{"compound": "C12H12CdCl2N2O2", "space_group": "P-1", "method": "r2SCAN+rVV10", "layer thickness between outermost atomic planes [Å]": 9.48, "center-to-center distance between adjacent layers in the bulk [Å]": 7.81, "shortest distance between atoms in adjacent layers [Å]": 2.06}
{"compound": "Ba2NiIr", "space_group": "R3m", "method": "r2SCAN+rVV10", "layer thickness between outermost atomic planes [Å]": 4.07, "relaxation strain of the exfoliated layer [%]": 0.3, "center-to-center distance between adjacent layers in the bulk [Å]": 8.45, "shortest distance between atoms in adjacent layers [Å]": 4.99}